PBEsol+SOC run on O8SnV3 in No. 3 finished: DOS near EF (about ±0.4 eV) = 0.444 states/eV per atom, maximum local spin moment = 1.111 μ_B, magnitude of the largest atomic orbital magnetic moment = 0.021 μ_B
r2SCAN+rVV10 run on amorphous germanium-silicon-tellurium-selenium (16 at.% Ge, 44 at.% Si, 14 at.% Te and 26 at.% Se) (remark: a learned potential made the glass; its conductivities tend to be high) finished: Cahill-Pohl minimum thermal conductivity at 300 K = 0.48 W m-1 K-1, high-temperature amorphous limit of thermal conductivity (Cahill–Pohl) = 0.49 W m-1 K-1, longitudinal sound velocity vl = 3.69 km/s, vT = 2.11 km/s
DFT-HSE06 run on HfO2 in No. 29, hafnium-site yttrium next to hafnium-site titanium (remark: the host may rearrange around Ti_Hf–Y_Hf(+1)) finished: defect magnetic moment μ in the q = +1 state = 2 μ_B
DFT-r2SCAN run on N7Pa3W in No. 20 finished: energy above hull (E_hull) = 17 meV/atom, cohesive energy = 7.06 eV/atom, density ρ = 10.84 g/cm³, formation enthalpy with spin-orbit coupling = -1.567 eV/atom
DFT-r2SCAN run on NaAlOSe in Pmc21 finished: energy above hull (E_hull) = 102 meV/atom, cohesive energy = 4.54 eV/atom, density ρ = 3.09 g/cm³
DFT-PBEsol run on Ge2S6Sn in No. 15 finished: calculated electronic band gap = 1.68 eV
DFT-r2SCAN run on CrMgN4Zn2 in No. 31 finished: C11 = 242 GPa, C12 = 124 GPa, C13 = 107 GPa, C22 = 245 GPa, C23 = 100 GPa, C33 = 267 GPa
DFT-r2SCAN run on NbRu6Ta5 in No. 71 finished: EFG tensor eigenvalue Vzz for Nb = -0.79 ×10²¹ V/m², asymmetry parameter of the electric field gradient at Nb = 0.95, magnitude of e²qQ/h at the Nb site = 6.11 MHz, frequency of the uppermost Nb NQR line = 0.939 MHz
r2SCAN+rVV10 shifted to the HSE06 gap run on BiCsNa2 in No. 59 finished: calculated onset energy in excess of the band gap Eg = 0.26 eV, absorption threshold for vertical transitions at α = 10 μm⁻¹ = 1.81 eV, α_direct at λ = 589 nm = 18 per μm, ideal solar cell efficiency η (thickness L = 0.5 μm, direct absorption) = 12.2 %
DFT-r2SCAN run on CaCo2O6 in No. 162, under uniaxial strain of +2.25% in the [11-20] direction (remark: doubtful: the cells may differ in a second way, such as a distortion that only some of them made, so their differences needn't come from the stated change) finished: DOS near EF (about ±0.2 eV) = 0.471 states/eV per atom, energy relative to the unstrained structure = 1.899 meV/atom
r2SCAN+rVV10 with HSE06 band edges run on Fm-3m Rh(111) on P-3m1 CaZn2As2(0001) (remark: this method failed a lab check: a barrier's change between two metals on one substrate) finished: Schottky barrier to the conduction band = 0.58 eV, Schottky barrier to the valence band = 0.63 eV
DFT-r2SCAN run on B4NiPr in No. 139 finished: shear modulus = 150 GPa, E = 356 GPa, Poisson's ratio (μ) = 0.18, density ρ = 6.28 g/cm³, modulus of hydrostatic compression = 187 GPa, A^U = 0.09
r2SCAN+rVV10 run on AuBaBi2Pd in No. 11 finished: bismuth 6s occupation number per atom = 1.8, mean energy of the filled bismuth 6s states measured from the Fermi level = -11.07 eV, bismuth 6p occupation number per atom = 3.7, mean energy of the filled bismuth 6p states measured from the Fermi level = -2.87 eV
DFT-r2SCAN run on NbVAs in Pnma finished: ΔEf = -0.64 eV/atom
DFT-r2SCAN run on AlOsRuTa in No. 216 finished: average QTAIM atomic volume of Ta = 12.0 Å^3, average QTAIM atomic volume of Ru = 18.7 Å^3, average QTAIM atomic volume of Os = 22.8 Å^3, average QTAIM atomic volume of Al = 5.1 Å^3
DFT-r2SCAN run on C4HfNb3 in No. 65 finished: g(EF) = 0.35 per eV per atom
DFT-r2SCAN run on AlGe2Y2 in No. 127 finished: plasma frequency = 3.18 eV, rms electron group velocity at EF = 4.49 ×10⁵ m/s, electrical resistivity times electron MFP = 23.6 ×10⁻¹⁶ Ω m², minimum unscreened plasma frequency = 2.96 eV, Drude plasma energy (maximum over directions) = 3.59 eV, best-axis ρλ = 19.5 ×10⁻¹⁶ Ω m²
r2SCAN+rVV10 run on AgTe3 in No. 229, (211) surface, top layer a half layer of Te, then AgTe finished: surface energy = 0.42 J/m^2
DFT-r2SCAN run on AcLiO6Pu in No. 149 finished: calculated electronic band gap = 0.40 eV
r2SCAN+rVV10 run on C5H12ClNO in No. 14 finished: average QTAIM atomic volume of C = 7.7 Å^3, average QTAIM atomic volume of H = 5.2 Å^3, average QTAIM atomic volume of O = 18.8 Å^3, average QTAIM atomic volume of N = 12.2 Å^3, average QTAIM atomic volume of Cl = 29.1 Å^3
r2SCAN+rVV10 run on AgSbTe in No. 62 finished: bulk modulus K = 41 GPa
DFT-r2SCAN run on Al2Ga4Zn5 in No. 12 finished: C46 = -1.3 GPa
DFT-r2SCAN run on PTa2Zr in No. 63 finished: interband part of Im ε(ω) at a photon energy of 0.5 eV = 36, interband part of Im ε(ω) at a photon energy of 0.75 eV = 35, interband part of Im ε(ω) at a photon energy of 1 eV = 32, interband part of Im ε(ω) at a photon energy of 1.25 eV = 30, interband part of Im ε(ω) at a photon energy of 1.5 eV = 28, interband part of Im ε(ω) at a photon energy of 2 eV = 22
r2SCAN+rVV10 run on C10H14CuIS2 in No. 12 finished: iodine 5p occupation number per atom = 5.6, band center ε_5p − E_VBM of occupied I states = -2.06 eV
DFT-r2SCAN run on BaLa2Mg9 in No. 166 finished: interband part of Im ε(ω) at a photon energy of 3 eV = 8.6, interband part of Im ε(ω) at a photon energy of 5 eV = 2.7
HSE06 with spin–orbit coupling run on rhombohedral AgBiSe2, hole-type charge carriers finished: highest power factor normalised by the relaxation time at 300 K = 47 ×10¹⁰ W/(m K² s), highest power factor normalised by the relaxation time at 600 K = 120 ×10¹⁰ W/(m K² s), highest power factor normalised by the relaxation time at 900 K = 190 ×10¹⁰ W/(m K² s)
r2SCAN+rVV10 run on TaN(10-11) (P-62m) covered by TaP(001) (I41md) finished: shortest interatomic distance across the interface = 2.04 Å, contact potential across the interface = 0.470 eV
r2SCAN+U run on CoO8P2Ti in No. 1 finished: distance between the nearest phosphorus and oxygen atoms = 1.48 Å, distance between the nearest titanium and oxygen atoms = 1.86 Å, distance between the nearest cobalt and oxygen atoms = 1.99 Å
Boltzmann equation in PET-MAD, on a structure that the potential relaxed and DFT didn't, with Be's mass set to 118.7 run on BeP2Sn in No. 122, temperature: 300, grain: 20, mass of: Be, mass: 118.7 finished: coherence fraction κC/κL at 300 K (MLIP, BTE, one element's mass changed) = 0.62 %, relative contribution of four-phonon processes to the scattering of heat-carrying modes at 300 K, from the Boltzmann transport equation with a machine-learned potential and one element's atomic mass modified = 18.3 %, phonon MFP at 50% κL accumulation at 300 K from the MLIP-based BTE with the atomic mass of one element modified = 184.3 nm, lattice thermal conductivity along the a axis at 300 K from the Boltzmann transport equation using a machine learning interatomic potential, with the mass of one element altered = 45.88 W m-1 K-1, BTE-calculated LTC along the b axis at 300 K using a machine-learned force field with one element assigned a different mass = 45.88 W m-1 K-1, lattice thermal conductivity along the c axis at 300 K (BTE, machine-learning potential) with the atomic mass of one element changed = 46.05 W m-1 K-1
DFT-r2SCAN run on Ga2La2Rh in No. 12 finished: C11 = 94.1 GPa, C12 = 51.7 GPa, C13 = 45.4 GPa, C22 = 80.8 GPa, C23 = 58.8 GPa, C33 = 103 GPa
DFT-r2SCAN run on Cu2LaZn4 in No. 139 finished: average QTAIM charge of La = 1.32 e, average QTAIM charge of Cu = -0.20 e, average QTAIM charge of Zn = -0.23 e
revPBE run on B20 CoSi in No. 198 finished: ΔEf = -0.56 eV/atom; vs lab value: formation enthalpy -100 kJ/mol, or -0.52 eV/atom (298 K)